Computed values

Te8IBr (P1)
functional: optB86b-vdW
volume of the unit cell: 360.3 Å³
number of formula units Z: 1
volume per atom: 36.03 Å³

Cr₂(PO₄)₃ (P2₁/c, No. 14)
functional: r²SCAN+U
volume of the unit cell (Z = 4): 797.0 Å³

ZrTi3S8 (R-3m)
functional: DFT (PBEsol)
volume of the unit cell (hexagonal axes): 704.5 Å³
number of formula units Z: 3

La₁₁V₄O₂₆ (P1̄, No. 2)
functional: DFT (r2SCAN)
volume of the unit cell: 657.2 Å³
number of atoms in the cell: 41
volume per atom: 16.03 Å³